Task: estimate the SevenNet-l3i5 (machine-learned potential) result for Ru2Co3Ni3 in P-4m2.
Answer: volume of the unit cell (8 atoms) 91.54 Å³

Task: estimate the DFT-PBEsol result for Sn5Ge4Si in Imm2.
Answer: unit cell volume 563.3 Å³ and number of formula units Z 2

Q: What does DFT-HSE06 give for ZnAl2SnN4 in P1?
A: The unit cell volume (16 atoms) is 189.5 Å³.

Q: What does MACE-MPA-0 (machine-learned potential) give for ZrTi2Ni4Ge4 in Imm2?
A: The cell volume is 317.7 Å³, the number of formula units Z is 2 and the volume per atom is 14.44 Å³.